DFT results

[r2SCAN+rVV10] CdSeO₃·H₂O (Pnma, no. 62): single-crystal elastic constant C44 = 13.8 GPa, single-crystal elastic constant C55 = 16.4 GPa, single-crystal elastic constant C66 = 7.9 GPa
[r²SCAN] K₂NaAlF₆ (Fm3̄m, no. 225): single-crystal elastic constant C11 = 107 GPa, single-crystal elastic constant C12 = 28.2 GPa, single-crystal elastic constant C44 = 30.4 GPa
[r²SCAN] La₂Pd₃AgGe₄ (P4̄m2, no. 115): single-crystal elastic constant C11 = 173 GPa, single-crystal elastic constant C12 = 60.3 GPa, single-crystal elastic constant C13 = 93.3 GPa, single-crystal elastic constant C33 = 156 GPa, single-crystal elastic constant C44 = 53.1 GPa, single-crystal elastic constant C66 = 30.5 GPa
[r2SCAN+rVV10] Y₃CoBi (P2₁/m, no. 11): single-crystal elastic constant C11 = 109 GPa, single-crystal elastic constant C12 = 48.0 GPa, single-crystal elastic constant C13 = 39.6 GPa, single-crystal elastic constant C22 = 89.8 GPa, single-crystal elastic constant C23 = 47.9 GPa, single-crystal elastic constant C33 = 106 GPa
[r²SCAN] InTaO3 (C2/m): single-crystal elastic constant C44 = 5.0 GPa, single-crystal elastic constant C55 = 28.7 GPa, single-crystal elastic constant C66 = 26.1 GPa, single-crystal elastic constant C15 = 20.5 GPa, single-crystal elastic constant C25 = 9.6 GPa, single-crystal elastic constant C35 = 12.9 GPa
[r²SCAN] MgZnS2 (I-42d): single-crystal elastic constant C11 = 90.1 GPa, single-crystal elastic constant C12 = 57.5 GPa, single-crystal elastic constant C13 = 58.6 GPa, single-crystal elastic constant C33 = 87.3 GPa, single-crystal elastic constant C44 = 39.2 GPa, single-crystal elastic constant C66 = 36.7 GPa
[r²SCAN] Ca2Cu (C2/m): single-crystal elastic constant C46 = -0.9 GPa
[r²SCAN] Sr₂PrSbO₆ (P2₁/c, no. 14): single-crystal elastic constant C44 = 64.6 GPa, single-crystal elastic constant C55 = 54.1 GPa, single-crystal elastic constant C66 = 82.0 GPa, single-crystal elastic constant C15 = -1.2 GPa, single-crystal elastic constant C25 = 11.6 GPa, single-crystal elastic constant C35 = -13.0 GPa
[r²SCAN] La₂Y₃Rh₂ (C2/m, no. 12): single-crystal elastic constant C46 = -1.2 GPa
[r²SCAN] Sr₃Pt₂Ge₄ (C2/m, no. 12): single-crystal elastic constant C46 = -2.2 GPa
[r²SCAN] Sr₂SnIrO₆ (P2₁/c, no. 14): single-crystal elastic constant C46 = -1.9 GPa
[r²SCAN] Sc₂Hf₂Rh₃ (R3̄m, no. 166): single-crystal elastic constant C11 = 224 GPa, single-crystal elastic constant C12 = 97.6 GPa, single-crystal elastic constant C13 = 98.7 GPa, single-crystal elastic constant C33 = 165 GPa, single-crystal elastic constant C44 = 72.0 GPa, single-crystal elastic constant C14 = 25.4 GPa
[r²SCAN] Gd₂AuAl₆Si₄ (R3̄m, no. 166): single-crystal elastic constant C11 = 161 GPa, single-crystal elastic constant C12 = 59.7 GPa, single-crystal elastic constant C13 = 51.7 GPa, single-crystal elastic constant C33 = 150 GPa, single-crystal elastic constant C44 = 53.9 GPa, single-crystal elastic constant C14 = 14.0 GPa
[r2SCAN+U] MnTiO₃ (C2/m, no. 12): single-crystal elastic constant C44 = 35.2 GPa, single-crystal elastic constant C55 = 62.1 GPa, single-crystal elastic constant C66 = 54.6 GPa, single-crystal elastic constant C15 = -16.4 GPa, single-crystal elastic constant C25 = 3.0 GPa, single-crystal elastic constant C35 = 40.0 GPa
[r²SCAN] wurtzite GaP (P6₃mc, no. 186): single-crystal elastic constant C11 = 171 GPa, single-crystal elastic constant C12 = 53.9 GPa, single-crystal elastic constant C13 = 34.6 GPa, single-crystal elastic constant C33 = 200 GPa, single-crystal elastic constant C44 = 46.8 GPa
[r²SCAN] LiEu₄(CN₂)₃I₃ (P6₃/mmc, no. 194): single-crystal elastic constant C11 = 82.3 GPa, single-crystal elastic constant C12 = 42.9 GPa, single-crystal elastic constant C13 = 27.7 GPa, single-crystal elastic constant C33 = 65.8 GPa, single-crystal elastic constant C44 = 12.6 GPa